DFT results

- LiAlO2 (I41/amd): PET-OMat-S (machine-learned potential) cell volume 128.4 Å³, number of atoms in the cell 16, volume per atom 8.025 Å³
- orthorhombic zirconium titanium vanadium oxide (Zr2Ti3VO2) (Imm2): PET-OMat-S (machine-learned potential) cell volume 239.6 Å³, number of atoms in the cell 16
- Ag2ZnSiSe4 (I-4): PBE cell volume (Z = 2) 398.0 Å³, volume per atom 24.88 Å³
- Sr2CdSnS4 (Pm): r2SCAN cell volume 209.4 Å³, number of formula units Z 1
- cubic intermetallic TiWCo4 (F-43m): EAM (force field) cell volume (Z = 4) 310.3 Å³
- tetragonal intermetallic Hf4RuCo (I422): r2SCAN (remark: doubtful) cell volume (12 atoms) 225.0 Å³, volume per atom 18.75 Å³
- orthorhombic lithium zinc vanadate (Ima2): r2SCAN cell volume 287.3 Å³, number of atoms in the cell 28
- La5YNi4Au4 (P-1): r2SCAN cell volume 328.3 Å³, number of formula units Z 1
- trigonal niobium tungsten aluminum carbide (Nb3WAl2C2) (P3m1): PBE cell volume (Z = 1) 114.4 Å³
- VWSb4 (Cm): PBEsol cell volume (Z = 2) 247.8 Å³
- KSr7Ir4Ta4O24 (P-1): r2SCAN cell volume 1007 Å³, number of formula units Z 2
- orthorhombic TeO2F (Imm2): r2SCAN cell volume (Z = 4) 239.4 Å³, volume per atom 14.96 Å³